DFT results

## GaAlN2 [P3m1]
strained cells' levels (r2SCAN, without spin-orbit coupling) results
DP constant for holes: 3.3 eV

## GeO3Ti [R-3]
strained cells' levels (r2SCAN, without spin-orbit coupling) results
DP constant for holes: 2.0 eV

## Ag2GaInSe2Te2 [Pc]
strained cells' levels (r2SCAN, without spin-orbit coupling) results
DP constant for holes: 2.7 eV

## Ba3Cu6Sb8Th3 [R3], temperature: 300, bands: hse06, carriers: holes, doping: 19
strained cells' levels (r2SCAN, without spin-orbit coupling) results
DP constant for holes: 1.1 eV

## In2S3 [R-3c], temperature: 300, bands: hse06, carriers: holes, doping: 19
strained cells' levels (r2SCAN, without spin-orbit coupling) results
DP constant for holes: 0.7 eV

## pyrite-type MgSe2 [Pa-3], temperature: 600, bands: hse06, carriers: holes, doping: 19
strained cells' levels (r2SCAN, without spin-orbit coupling) results
DP constant for holes: 1.4 eV

## LiLuSn [F-43m], temperature: 300, bands: hse06, carriers: holes, doping: 19
strained cells' levels (r2SCAN, without spin-orbit coupling) results
DP constant for holes: 2.5 eV